Calculated properties

DFT-HSE06 predicts that BaGdZn3GaO7 (space group P6_3mc, No. 186) has a computed electronic band gap of 3.88 eV.
HSE03+SOC predicts that Mg4Cd2STe5 (space group P3m1, No. 156) has a computed electronic band gap of 0.00 eV.
r2SCAN+rVV10 gives FeNb2VSe10 (space group Pm, No. 6) a computed electronic band gap of 0.00 eV.
DFT-HSE06 gives a disordered solid solution of Ge0.367Sn0.633 (space group Fd-3m, No. 227) a computed electronic band gap of 0.00 eV.
DFT (LDA) predicts that Ti3Si2 (space group P6_3mc, No. 186) has a computed electronic band gap of 0.00 eV.
DFT-r2SCAN gives Sc5In (space group Cmmm, No. 65) a computed electronic band gap of 0.00 eV.
DFT-HSE06 predicts that LiMnMoO4F (space group C2/c, No. 15) has a computed electronic band gap of 3.72 eV.
DFT-r2SCAN predicts that the (100) surface of ZrNiGe (space group Pnma) (6.5 Å film) has a computed electronic band gap of 0.00 eV.
DFT-r2SCAN gives HfCoCu (space group Cmcm, No. 63) a computed electronic band gap of 0.00 eV.
DFT-HSE06 gives NaAgSe (space group P4/nmm, No. 129) a computed electronic band gap of 0.94 eV.
DFT-r2SCAN gives La3Rh2NiSn3 (space group P-62m, No. 189) a computed electronic band gap of 0.00 eV.
DFT-HSE06 gives LiYLuF7 (space group Amm2, No. 38) a computed electronic band gap of 8.17 eV.
DFT-HSE06 predicts that ordered Cd0.5Zn0.5S0.25Te0.5Se0.25 (space group Pm, No. 6) has a computed electronic band gap of 1.04 eV.
DFT-HSE06 gives Ba4YBi2TaO12 (space group P2/m, No. 10) a computed electronic band gap of 0.74 eV.
DFT-HSE06 gives C18H15N3O4 (space group P-1, No. 2) a computed electronic band gap of 3.42 eV.
HSE06+D3 predicts that C4H5NO3 (space group P2_12_12_1, No. 19) (at 2 GPa) has a computed electronic band gap of 5.75 eV.